First-principles data

formula  space group  theory  result
AlCu<sub>2</sub>Sc<sub>8</sub>  C2/m, No. 12  DFT-r2SCAN  cell volume V (Z = 2) 464.2 Å³; volume per atom 21.10 Å³
Mg2InO2(BO3)  Pbam  r2SCAN+rVV10  cell volume V (36 atoms) 368.6 Å³
Pt<sub>2</sub>Ni<sub>3</sub>Si<sub>2</sub>  C2/m, No. 12  DFT-r2SCAN  cell volume V 172.6 Å³; number of atoms in the cell 14; volume per atom 12.33 Å³
ordered Rb0.5K0.5Au  #38  DFT-PBEsol  cell volume V 265.9 Å³; number of atoms in the cell 8; volume per atom 33.23 Å³
Al<sub>3</sub>NiIn<sub>3</sub>Ge<sub>2</sub>  P-62m, No. 189  DFT-HSE06  cell volume V (9 atoms) 168.7 Å³
PtTa<sub>7</sub>  I4/mmm, No. 139  DFT-PBEsol  cell volume V (16 atoms) 275.0 Å³
BiLiSI<sub>2</sub>  P3m1, No. 156  r2SCAN+D4  cell volume V 161.2 Å³; number of formula units Z 1
Zn<sub>3</sub>AgRh<sub>2</sub>  P4/mmm, No. 123  DFT-r2SCAN  cell volume V (6 atoms) 84.00 Å³
delafossite InAgO<sub>2</sub>  -  r2SCAN+rVV10  cell volume V (hexagonal axes) 174.9 Å³; number of formula units Z 3
Cd<sub>2</sub>MnS<sub>3</sub>  I-4m2, No. 119  MACE-MPA-0 (machine-learned potential)  cell volume V (Z = 2) 296.8 Å³
BiZrSbS5  Cm  r2SCAN+rVV10  cell volume V (16 atoms) 423.0 Å³
cubic double perovskite WCdSr<sub>2</sub>O<sub>6</sub>  -  DFT-PBEsol  cell volume V (Z = 4) 556.2 Å³
Ga<sub>4</sub>SrBaO<sub>8</sub>  P-31m, No. 162  DFT-r2SCAN  cell volume V 203.9 Å³; number of formula units Z 1
α-PbO2-type TiO<sub>2</sub>  -  HSE06+D3  cell volume V 118.9 Å³; number of formula units Z 4; volume per atom 9.910 Å³
HfSn<sub>2</sub>F<sub>8</sub>  C2/m, No. 12  rVV10  cell volume V 376.2 Å³; number of atoms in the cell 22; volume per atom 17.10 Å³
Cd<sub>4</sub>MgSe<sub>2</sub>Te<sub>3</sub>  R3m, No. 160  DFT-HSE06  cell volume V (hexagonal axes) 971.8 Å³; number of atoms in the cell 30
wurtzite BeTe  P63mc  PET-MAD-S 1.6 (machine-learned potential)  cell volume V 90.94 Å³; number of formula units Z 2; volume per atom 22.74 Å³
LaCCl  C2/m, No. 12  r2SCAN+rVV10  cell volume V 276.7 Å³; number of formula units Z 4
RhLi<sub>2</sub>P<sub>2</sub>  Cmc2<sub>1</sub>, No. 36  DFT-r2SCAN  cell volume V (20 atoms) 294.8 Å³
Pd<sub>4</sub>Y<sub>3</sub>  R-3, No. 148  DFT-r2SCAN  cell volume V (hexagonal axes) 864.4 Å³; number of atoms in the cell 42
AlGaN<sub>2</sub>  P3m1, No. 156  DFT (LDA)  cell volume V 42.81 Å³; number of atoms in the cell 4
Al<sub>7</sub>PSb<sub>6</sub>  I-4m2, No. 119  DFT-r2SCAN  cell volume V (28 atoms) 784.9 Å³
Nb<sub>4</sub>KrF<sub>22</sub>  P-1, No. 2  r2SCAN+rVV10  cell volume V (27 atoms) 404.5 Å³
Ag<sub>2</sub>CuAu<sub>3</sub>  C2/m, No. 12  DFT-HSE06  cell volume V 200.3 Å³; number of formula units Z 2
Zn<sub>2</sub>Ru  P4/mmm, No. 123  DFT-r2SCAN  cell volume V 50.70 Å³; number of formula units Z 1; volume per atom 16.90 Å³
Ga<sub>2</sub>Cu<sub>2</sub>SrBa  P-3m1, No. 164  DFT-r2SCAN  cell volume V 151.6 Å³; number of formula units Z 1
HBO<sub>2</sub>  R-3m, No. 166  DFT-HSE06  cell volume V (hexagonal axes) 65.28 Å³; number of formula units Z 3
Mo3Ru  Fm-3m  DFT-PBE  cell volume V (16 atoms) 246.0 Å³
FeYO<sub>3</sub>  Pm-3m, No. 221  DFT-PBEsol  cell volume V (Z = 1) 51.36 Å³
ReMgSr<sub>2</sub>N<sub>4</sub>  P2<sub>1</sub>/m, No. 11  DFT-r2SCAN  cell volume V 243.7 Å³; number of formula units Z 2
SnSi<sub>7</sub>C<sub>8</sub>  P3m1, No. 156  GFN1-xTB (tight binding)  cell volume V 184.2 Å³; number of formula units Z 1
Cs4I3F  Pm-3m  DFT-PBEsol  cell volume V (Z = 1) 412.0 Å³